crystal	symmetry	theory	remark	result
CaTiGe	P4/nmm	r2SCAN	-	unit cell volume 134.0 Å³; number of formula units Z 2
Ga3AsN2	P3m1	PET-OMat-S (machine-learned potential)	-	conventional cell volume (6 atoms) 90.99 Å³; volume per atom 15.16 Å³
ZnAl2Se4	P-42m	HSE06	doubtful: the differences between the cells may be largely numerical noise or rounding	volume of the unit cell 168.4 Å³; number of formula units Z 1
cubic BaPbO3	Pm-3m	r2SCAN+rVV10	-	unit-cell volume (5 atoms) 78.15 Å³
zincblende BeSe	F-43m	LDA	-	unit cell volume 132.2 Å³; number of formula units Z 4
MoSSe	P-3m1	GFN1-xTB (tight binding)	doubtful: it relaxed to a cell whose proportions differ from the given one's by over 8%	unit cell volume 227.9 Å³; number of atoms in the cell 12; volume per atom 18.99 Å³
NiAg	Pmma	HISS	doubtful: the cell isn't fully relaxed	conventional cell volume 61.12 Å³; number of atoms in the cell 4
Sr6MgTe8O22	P1	r2SCAN	-	conventional cell volume 650.5 Å³; number of atoms in the cell 37
ZnAlPS	Pca21	r2SCAN	-	cell volume 319.8 Å³; number of atoms in the cell 16
Sc2MoN	P21/m	r2SCAN	-	unit cell volume 493.1 Å³; number of formula units Z 8
Al5PAs4	I-4m2	r2SCAN+D3(BJ)	-	cell volume V 442.0 Å³; number of formula units Z 2
AgYO2	R-3m	MACE-MPA-0 (machine-learned potential)	-	cell volume V (hexagonal axes, 12 atoms) 178.3 Å³